Calculated properties

Al₃AsSb₂ (space group Imm2) by PET-MAD-S 1.6 (machine-learned potential) => volume of the conventional unit cell (Z = 2) 326.4 Å³
Ga₇P₂AsSb₄ (space group R3m) by r2SCAN meta-GGA => volume of the conventional unit cell (hexagonal axes, 42 atoms) 1069 Å³
Ag2AlGaS4 (space group I-4) by GGA-PBEsol => volume of the conventional unit cell 333.0 Å³, number of formula units Z 2
Na₂BaSrSb₂ (space group P4̄m2) by SCAN+rVV10 => volume of the conventional unit cell 231.1 Å³, number of formula units Z 1
AgVO2 (space group P41212) by PBE+U => volume of the conventional unit cell 247.0 Å³, number of formula units Z 4
Li₂BeCl₄ (space group Pnma) by r2SCAN meta-GGA => volume of the conventional unit cell 527.5 Å³, number of atoms in the cell 28
WN (space group Pm-3m) by r2SCAN meta-GGA => volume of the conventional unit cell 68.94 Å³, number of formula units Z 3
Mn4Ni5Sb4 (space group P-4m2) by r2SCAN meta-GGA => volume of the conventional unit cell 208.8 Å³, number of atoms in the cell 13